formula	space group	functional	result
Y10NiZn3	P63/mmc	DFT-r2SCAN	volume 26.7 Å³/atom
(0001) 2Ha-tantalum diselenide surface	-	optB86b-vdW	surface formation energy 0.21 J m⁻²